Within r2SCAN+rVV10, glassy Si0.4Al0.31Hf0.29O0.942N0.602 (remark: a learned potential made the glass) is found to have a vibrational entropy (300 K) of 1.77 k_B per atom and a zero-point energy of 91.4 meV atom⁻¹.
Within r2SCAN+rVV10, glassy Al0.5Si0.5O0.7N0.7 (remark: a learned potential made the glass) is found to have a vibrational entropy (300 K) of 1.43 k_B per atom and a zero-point energy of 101 meV atom⁻¹.
Within r2SCAN+rVV10, amorphous Sn52Ga24Zn24 oxide (remark: a learned potential made the glass) is found to have a vibrational entropy (300 K) of 2.43 k_B per atom and a zero-point energy of 67.3 meV atom⁻¹.
glassy Al0.8Ca0.2O1.298N0.068 was studied in r2SCAN+rVV10 (remark: a learned potential made the glass), where its vibrational entropy (300 K) equals 1.79 k_B per atom and its zero-point energy equals 85.7 meV atom⁻¹.
glassy (SnO2)0.515(In2O3)0.227(ZnO)0.258 was studied in r2SCAN+rVV10 (remark: a learned potential made the glass), where its vibrational entropy (300 K) equals 2.57 k_B per atom and its zero-point energy equals 63.8 meV atom⁻¹.
glassy 75TiO2·25Ta2O5 was studied in r2SCAN+rVV10 (remark: a learned potential made the glass), where its vibrational entropy (300 K) equals 2.24 k_B per atom and its zero-point energy equals 73.6 meV atom⁻¹.
amorphous Sn49Al40In11 oxide was studied in r2SCAN+rVV10 (remark: a learned potential made the glass), where its vibrational entropy (300 K) equals 2.08 k_B per atom and its zero-point energy equals 76.2 meV atom⁻¹.
amorphous Si23Te77 was studied in r2SCAN+rVV10 (remark: a learned potential made the glass), where its vibrational entropy (300 K) equals 5.38 k_B per atom and its zero-point energy equals 26.3 meV atom⁻¹.
melt-quenched amorphous Co76Sc11Si13 was studied in r2SCAN (remark: a learned potential made the glass), where its vibrational entropy (300 K) equals 3.50 k_B per atom and its zero-point energy equals 38.2 meV atom⁻¹.
Within r2SCAN, melt-quenched amorphous Co50Ti50 (at.%) (remark: a learned potential made the glass) is found to have a vibrational entropy (300 K) of 3.68 k_B per atom and a zero-point energy of 35.0 meV atom⁻¹.
glassy 49.3La2O3·28.4SiO2·22.4ZrO2 was studied in r2SCAN+rVV10 (remark: a learned potential made the glass), where its vibrational entropy (300 K) equals 2.74 k_B per atom and its zero-point energy equals 63.1 meV atom⁻¹.
Within r2SCAN+rVV10, amorphous Hf48Y20Al17La15 oxynitride with 50% N (remark: a learned potential made the glass) is found to have a vibrational entropy (300 K) of 2.54 k_B per atom and a zero-point energy of 66.6 meV atom⁻¹.
Within r2SCAN, melt-quenched amorphous Ni78B22 (remark: a learned potential made the glass) is found to have a vibrational entropy (300 K) of 2.99 k_B per atom and a zero-point energy of 49.6 meV atom⁻¹.
Within r2SCAN+rVV10, amorphous Ge41As20Te31Se8 (remark: a learned potential made the glass) is found to have a vibrational entropy (300 K) of 5.05 k_B per atom and a zero-point energy of 24.5 meV atom⁻¹.
Within r2SCAN+rVV10, glassy Si28C72 (at.%, ρ = 2.176 g/cm³) (remark: a learned potential made the glass) is found to have a vibrational entropy (300 K) of 1.20 k_B per atom and a zero-point energy of 126 meV atom⁻¹.
glassy La0.5Zr0.5O1.065N0.457 was studied in r2SCAN+rVV10 (remark: a learned potential made the glass), where its vibrational entropy (300 K) equals 2.77 k_B per atom and its zero-point energy equals 58.2 meV atom⁻¹.